- MgCu5Zn2 [P4/mmm, no. 123]: r²SCAN electrons per atom (filled shells, Cu 3d) 9.8, band centre from the Fermi level (filled shells, Cu 3d) -3.21 eV, electrons per atom (filled shells, Zn 3d) 10, band centre from the Fermi level (filled shells, Zn 3d) -7.60 eV
- C6H20N2S6 [P2/c, no. 13]: r²SCAN+rVV10 electrons per atom (filled shells, C 2p) 3.1, band centre from the valence band top (filled shells, C 2p) -6.50 eV, electrons per atom (filled shells, H 1s) 0.6, band centre from the valence band top (filled shells, H 1s) -6.33 eV, electrons per atom (filled shells, N 2p) 2.6, band centre from the valence band top (filled shells, N 2p) -7.73 eV
- BaBiAlO4 [P21/m]: r²SCAN electrons per atom (filled shells, Al 3p) 0.7, band centre from the valence band top (filled shells, Al 3p) -3.01 eV, electrons per atom (filled shells, O 2p) 5.2, band centre from the valence band top (filled shells, O 2p) -1.92 eV
- Pt2ZnGa4 [R-3m, no. 166]: r²SCAN electrons per atom (filled shells, Pt 5d) 9.0, band centre from the Fermi level (filled shells, Pt 5d) -4.04 eV, electrons per atom (filled shells, Zn 3d) 9.9, band centre from the Fermi level (filled shells, Zn 3d) -7.55 eV, electrons per atom (filled shells, Ga 4s) 1.2, band centre from the Fermi level (filled shells, Ga 4s) -6.48 eV
- Y2Sc [I4/mmm]: r²SCAN electrons per atom (filled shells, Y 4d) 2.2, band centre from the Fermi level (filled shells, Y 4d) -0.93 eV, electrons per atom (filled shells, Sc 3d) 1.7, band centre from the Fermi level (filled shells, Sc 3d) -0.81 eV
- TiO(SeO4) [Pnma, no. 62]: r²SCAN electrons per atom (filled shells, Ti 3d) 1.9, band centre from the valence band top (filled shells, Ti 3d) -3.36 eV, electrons per atom (filled shells, Se 4p) 1.3, band centre from the valence band top (filled shells, Se 4p) -6.07 eV, electrons per atom (filled shells, O 2p) 4.8, band centre from the valence band top (filled shells, O 2p) -2.65 eV
- K3Mn2O8 [R-3m, no. 166]: r²SCAN+U electrons per atom (filled shells, K 3p) 6.0, band centre from the Fermi level (filled shells, K 3p) -12.56 eV, electrons per atom (filled shells, Mn 3d) 4.7, band centre from the Fermi level (filled shells, Mn 3d) -5.73 eV, electrons per atom (filled shells, O 2p) 4.7, band centre from the Fermi level (filled shells, O 2p) -3.67 eV
- BaAu10Bi [Pmmm, no. 47]: r²SCAN electrons per atom (filled shells, Ba 5p) 6.0, band centre from the Fermi level (filled shells, Ba 5p) -13.69 eV, electrons per atom (filled shells, Au 5d) 9.8, band centre from the Fermi level (filled shells, Au 5d) -4.31 eV, electrons per atom (filled shells, Bi 6s) 2.0, band centre from the Fermi level (filled shells, Bi 6s) -10.92 eV
- Au14ZnSn [P4/mmm, no. 123]: r²SCAN electrons per atom (filled shells, Sn 5p) 3.0, band centre from the Fermi level (filled shells, Sn 5p) -4.51 eV
- SrPbU2O8 [R-3m, no. 166]: r²SCAN electrons per atom (filled shells, U 5f) 2.5, band centre from the valence band top (filled shells, U 5f) -1.86 eV, electrons per atom (filled shells, O 2p) 4.6, band centre from the valence band top (filled shells, O 2p) -2.31 eV
- K2CeW3O12 [R-3m]: r²SCAN electrons per atom (filled shells, K 3p) 6.0, band centre from the valence band top (filled shells, K 3p) -12.15 eV, electrons per atom (filled shells, Ce 5d) 1.4, band centre from the valence band top (filled shells, Ce 5d) -2.72 eV, electrons per atom (filled shells, Ce 4f) 0.9, band centre from the valence band top (filled shells, Ce 4f) -1.25 eV
- KLiNd2Mo4O16 [C2/c]: r²SCAN electrons per atom (filled shells, K 3p) 6.0, band centre from the valence band top (filled shells, K 3p) -10.41 eV, electrons per atom (filled shells, Nd 5d) 1.1, band centre from the valence band top (filled shells, Nd 5d) -3.02 eV, electrons per atom (filled shells, Mo 4d) 3.4, band centre from the valence band top (filled shells, Mo 4d) -3.82 eV
- MgRuRhSn [F-43m]: r²SCAN electrons per atom (filled shells, Ru 4d) 7.8, band centre from the Fermi level (filled shells, Ru 4d) -1.73 eV, electrons per atom (filled shells, Rh 4d) 8.6, band centre from the Fermi level (filled shells, Rh 4d) -2.35 eV, electrons per atom (filled shells, Sn 5s) 1.3, band centre from the Fermi level (filled shells, Sn 5s) -8.34 eV
- MgHf2CoIr2Al2 [P-4m2, no. 115]: r²SCAN electrons per atom (filled shells, Hf 5d) 3.3, band centre from the Fermi level (filled shells, Hf 5d) -2.81 eV, electrons per atom (filled shells, Co 3d) 7.8, band centre from the Fermi level (filled shells, Co 3d) -2.22 eV, electrons per atom (filled shells, Ir 5d) 8.0, band centre from the Fermi level (filled shells, Ir 5d) -3.20 eV
- MnNi4Pt5 [Pmmm, no. 47]: r²SCAN electrons per atom (filled shells, Mn 3d) 5.5, band centre from the Fermi level (filled shells, Mn 3d) -3.06 eV, electrons per atom (filled shells, Ni 3d) 8.7, band centre from the Fermi level (filled shells, Ni 3d) -2.03 eV, electrons per atom (filled shells, Pt 5d) 9.0, band centre from the Fermi level (filled shells, Pt 5d) -3.71 eV
- Ta5VSn2 [P-4m2]: r²SCAN electrons per atom (filled shells, Sn 5p) 3.0, band centre from the Fermi level (filled shells, Sn 5p) -3.62 eV
- ZnGa8Al2 [P4/mmm]: r²SCAN electrons per atom (filled shells, Zn 3d) 9.9, band centre from the Fermi level (filled shells, Zn 3d) -8.10 eV, electrons per atom (filled shells, Ga 4s) 1.2, band centre from the Fermi level (filled shells, Ga 4s) -5.50 eV, electrons per atom (filled shells, Ga 4p) 2.0, band centre from the Fermi level (filled shells, Ga 4p) -4.27 eV
- LaNi2RuB [P4/mmm]: r²SCAN electrons per atom (filled shells, Ru 4d) 7.4, band centre from the Fermi level (filled shells, Ru 4d) -2.42 eV, electrons per atom (filled shells, B 2p) 2.7, band centre from the Fermi level (filled shells, B 2p) -4.29 eV
- Gd6BiO12 [R-3, no. 148]: r²SCAN electrons per atom (filled shells, Gd 5d) 1.2, band centre from the Fermi level (filled shells, Gd 5d) -2.45 eV, electrons per atom (filled shells, Gd 4f) 7.0, band centre from the Fermi level (filled shells, Gd 4f) -2.32 eV, electrons per atom (filled shells, Bi 6s) 1.0, band centre from the Fermi level (filled shells, Bi 6s) -8.63 eV
- CaZr2Pt2 [I4/mmm, no. 139]: r²SCAN electrons per atom (filled shells, Zr 4d) 3.2, band centre from the Fermi level (filled shells, Zr 4d) -2.58 eV, electrons per atom (filled shells, Pt 5d) 8.9, band centre from the Fermi level (filled shells, Pt 5d) -4.33 eV
- CuAu6Zn [P4/mmm, no. 123]: r²SCAN electrons per atom (filled shells, Cu 3d) 9.8, band centre from the Fermi level (filled shells, Cu 3d) -2.32 eV, electrons per atom (filled shells, Au 5d) 9.8, band centre from the Fermi level (filled shells, Au 5d) -4.76 eV, electrons per atom (filled shells, Zn 3d) 10, band centre from the Fermi level (filled shells, Zn 3d) -7.88 eV
- NaCuSnS3 [P21/m, no. 11]: r²SCAN electrons per atom (filled shells, Cu 3d) 9.7, band centre from the valence band top (filled shells, Cu 3d) -2.07 eV, electrons per atom (filled shells, Sn 5s) 1.2, band centre from the valence band top (filled shells, Sn 5s) -8.72 eV, electrons per atom (filled shells, Sn 5p) 1.9, electrons per atom (filled shells, S 3p) 4.8
- TlSrNbS4 [P21/m, no. 11]: r²SCAN+rVV10 electrons per atom (filled shells, Tl 6s) 1.9, band centre from the valence band top (filled shells, Tl 6s) -3.50 eV, electrons per atom (filled shells, Tl 6p) 0.8, electrons per atom (filled shells, Nb 4d) 3.9, electrons per atom (filled shells, S 3p) 4.7, band centre from the valence band top (filled shells, S 3p) -1.57 eV
- Zr5Co2Cu [I4/mcm, no. 140]: r²SCAN electrons per atom (filled shells, Zr 4d) 3.2, band centre from the Fermi level (filled shells, Zr 4d) -1.98 eV, electrons per atom (filled shells, Co 3d) 7.8, band centre from the Fermi level (filled shells, Co 3d) -2.18 eV, electrons per atom (filled shells, Cu 3d) 9.6, band centre from the Fermi level (filled shells, Cu 3d) -3.47 eV